| Compound | Space group | Case | Functional | E$_{m}$(V_F) [eV] |
|---|---|---|---|---|
| Hg$_{3}$S$_{2}$F$_{2}$ | I2$_{1}$3 | ion: F, by: vacancy, directions: 1 | r2SCAN (on a learned potential's structures, which DFT didn't relax again where its forces were small, with any size correction from that potential's own relaxations) | 0.31 |